Computed values

1. TiO<sub>2</sub>(100) (P4<sub>2</sub>/mnm) on a WC(10-10) (P-6m2) substrate: r2SCAN+rVV10 (remark: this method missed its lab check) bulk-crystal DC dielectric constant of the film material in the thickness direction 311, high-frequency relative permittivity ε<sub>∞</sub> of the film's bulk crystal along the interface normal 6.61